Calculated properties

Y2CH2 (P-3m1) by DFT-r2SCAN → conventional cell volume (Z = 1) 69.85 Å³
Co6Mo7 (R-3m) by GAM → cell volume (hexagonal axes) 510.5 Å³, number of formula units Z 3
AgAu (Pmma) by DFT-PBEsol → unit cell volume 67.28 Å³, number of atoms in the cell 4
Cu5O4 (Pmmm) by r²SCAN+U → cell volume V (9 atoms) 100.8 Å³
Cd5OSe4 (I-4m2) by DFT-r2SCAN → cell volume V 511.6 Å³, number of atoms in the cell 20, volume per atom 25.58 Å³
GeYZn (P63/mmc) by revTPSS → unit cell volume 235.1 Å³, number of atoms in the cell 12, volume per atom 19.59 Å³
BaO6Ru2 (F222) by r²SCAN+rVV10 → conventional cell volume 486.7 Å³, number of atoms in the cell 36
Pr2O2(O2) (C2/c) by DFT-r2SCAN → conventional cell volume (24 atoms) 361.7 Å³
MgRh2In (Fm-3m) by PET-OMAD-S (machine-learned potential) → volume of the conventional unit cell 246.9 Å³, number of formula units Z 4
Cs3LaLu2S6 (C2/m) by DFT-r2SCAN → unit cell volume 707.6 Å³, number of formula units Z 2, volume per atom 29.48 Å³
AlAs4B2In (Pmm2) by DFT-r2SCAN → cell volume V 153.5 Å³, number of atoms in the cell 8
LaI (P63/mmc) by DFT (LDA) → cell volume 122.3 Å³, number of atoms in the cell 4
Au3K2Te3 (P-62m) by DFT-r2SCAN → volume of the unit cell 284.7 Å³, number of formula units Z 1
Ga3S6Sc (R-3) by DFT-r2SCAN → unit-cell volume (hexagonal axes, 30 atoms) 583.2 Å³
S2Sb (C2/m) by PBEsol+D3(BJ) → cell volume V (12 atoms) 250.5 Å³, volume per atom 20.87 Å³
B4Fe4La (P42/n) by DFT-r2SCAN → volume of the conventional unit cell 199.6 Å³, number of formula units Z 2
Mg4IrPdIn2 (P-6m2) by DFT-r2SCAN → unit-cell volume (Z = 1) 156.3 Å³
Pb2Ac2O7 (Fd-3m) by DFT-r2SCAN → cell volume V 1412 Å³, number of formula units Z 8
AsRh2SiSr (I4mm) by optB88-vdW → volume of the conventional unit cell (Z = 2) 189.3 Å³
AgAu2CuGa4O8 (C2/m) by MACE-MPA-0 (machine-learned potential) → volume of the unit cell 394.6 Å³, number of atoms in the cell 32
Pd2Te (P63/mmc) by r²SCAN+SOC → unit-cell volume (6 atoms) 117.1 Å³
MoNbSe4 (Pmmn) by r²SCAN+rVV10 → volume of the unit cell 258.0 Å³, number of atoms in the cell 12
La2PSb (P4/mmm) by r²SCAN+rVV10 → unit-cell volume (4 atoms) 125.6 Å³, volume per atom 31.39 Å³
BaBiFMg (P4/nmm) by r²SCAN+D3(BJ) → unit cell volume 211.3 Å³, number of formula units Z 2